DFT results

When Ba2Mg12Si7 in #147 is calculated with r²SCAN shifted to the HSE06 gap, the theoretical optical absorption onset relative to Eg is 0.20 eV, the direct optical absorption onset E_onset at 10 μm⁻¹ is 1.43 eV, the direct-transition absorption coefficient α(589 nm) is 51 per μm and the ideal solar cell efficiency for a 0.5 μm thick absorber with direct absorption only is 10.8 %.
When BaEuZr2O6 in P4/mmm is calculated with r²SCAN shifted to the HSE06 gap, the theoretical optical absorption onset relative to Eg is 0.03 eV, the direct optical absorption onset E_onset at 10 μm⁻¹ is 5.03 eV, the direct-transition absorption coefficient α(589 nm) is 0.00 per μm and the ideal solar cell efficiency for a 0.5 μm thick absorber with direct absorption only is 13.5 %.
When BaCr(BO3)2 in #2 is calculated with r²SCAN+U shifted to the HSE06 gap, the theoretical optical absorption onset relative to Eg is 0.13 eV, the direct optical absorption onset E_onset at 10 μm⁻¹ is 1.93 eV and the ideal solar cell efficiency for a 0.5 μm thick absorber with direct absorption only is 22.9 %.
When Ca2AgIrO6 in #1 is calculated with r²SCAN shifted to the HSE06 gap, the theoretical optical absorption onset relative to Eg is 0.10 eV, the direct optical absorption onset E_onset at 10 μm⁻¹ is 1.69 eV, the direct-transition absorption coefficient α(589 nm) is 54 per μm and the ideal solar cell efficiency for a 0.5 μm thick absorber with direct absorption only is 29.4 %.